First-principles data

SrY3Fe4O12 (space group Pm)
functional: r²SCAN+U
mean Sr Bader volume: 14.8 Å³
mean Y Bader volume: 12.2 Å³
mean Fe Bader volume: 7.2 Å³
mean O Bader volume: 12.3 Å³